orthorhombic AuAs (Cmcm, #63) | DFT-PBEsol | volume of the conventional unit cell 169.5 Å³ | number of atoms in the cell 8
SrPtAs (P63/mmc) | MACE-MPA-0 (machine-learned potential) | volume of the conventional unit cell 143.9 Å³ | number of formula units Z 2
monoclinic NiZr2GeSi (C2/m, #12) | SevenNet-l3i5 (machine-learned potential) | volume of the conventional unit cell 331.6 Å³ | number of formula units Z 4
Pd8SiBi2 (C2/m) | DFT (r2SCAN) | volume of the conventional unit cell (Z = 2) 371.6 Å³
tetragonal In4AsSb3 (P-4m2, #115) | DFT (LDA) | volume of the conventional unit cell 257.3 Å³ | number of formula units Z 1
tetragonal AlNi2Ta2 (P4/mbm, #127) | DFT (r2SCAN) | volume of the conventional unit cell (Z = 2) 144.2 Å³ | volume per atom 14.42 Å³
cubic Ru2TaTi (Fm-3m, #225) | DFT-PBEsol | volume of the conventional unit cell (Z = 4) 237.1 Å³
Si (Pbam) | r²SCAN+rVV10 | volume of the conventional unit cell 494.4 Å³ | number of atoms in the cell 24 | volume per atom 20.60 Å³
tetragonal In2AuCa3 (P4/mmm, #123) | hybrid DFT (HSE06) | volume of the conventional unit cell 163.2 Å³ | number of formula units Z 1 | volume per atom 27.20 Å³
Ni6CoSb (P-6m2) | DFT-PBEsol | volume of the conventional unit cell (Z = 1) 91.55 Å³
tetragonal AlNi5Mn (P4/mmm, #123) | hybrid DFT (HSE06) (remark: not the ground state; doubtful: it relaxed to a cell whose proportions differ from the given one's by over 8%) | volume of the conventional unit cell (7 atoms) 87.62 Å³
monoclinic HfCsF5 (C2/m, #12) | DFT (r2SCAN) | volume of the conventional unit cell 255.6 Å³ | number of atoms in the cell 14 | volume per atom 18.26 Å³
alpha-Bi | DFT (LDA) | volume of the conventional unit cell (hexagonal axes) 201.7 Å³ | number of atoms in the cell 6
Fe6Ni3Si2Ge (Imm2) | DFT (r2SCAN) | volume of the conventional unit cell 272.0 Å³ | number of formula units Z 2
hexagonal Pd5Sr (P6/mmm, #191) | DFT (r2SCAN) | volume of the conventional unit cell (6 atoms) 111.4 Å³ | volume per atom 18.56 Å³
rhombohedral ordered AuGaSe1.5Te0.5 (R3m, #160) | rVV10 | volume of the conventional unit cell (hexagonal axes, 24 atoms) 675.2 Å³
cubic NpBaF6 (Fm-3m, #225) | DFT (r2SCAN) | volume of the conventional unit cell 866.2 Å³ | number of formula units Z 4
MgZnSe2 (P3m1) | DFT-PBEsol | volume of the conventional unit cell 194.0 Å³ | number of formula units Z 2 | volume per atom 24.25 Å³
monoclinic SnCuInAg (Pm, #6) | DFT (LDA) | volume of the conventional unit cell 150.6 Å³ | number of atoms in the cell 8
rhombohedral Zn9Hf2Ca (R-3m, #166) | DFT (r2SCAN) | volume of the conventional unit cell (hexagonal axes, Z = 3) 591.1 Å³
orthorhombic Al2GeO5 (Cmcm, #63) | hybrid DFT (HSE06) | volume of the conventional unit cell 314.4 Å³ | number of atoms in the cell 32 | volume per atom 9.826 Å³
Rb4ZrPtBr12 (P-3m1) | SevenNet-0 (machine-learned potential) | volume of the conventional unit cell (18 atoms) 665.9 Å³
monoclinic BeNi5 (P2/m, #10) | DFT (r2SCAN) | volume of the conventional unit cell 119.9 Å³ | number of formula units Z 2
trigonal Zn3HgCd2Se6 (P3m1, #156) | DFT-PBEsol | volume of the conventional unit cell (Z = 1) 303.0 Å³ | volume per atom 25.25 Å³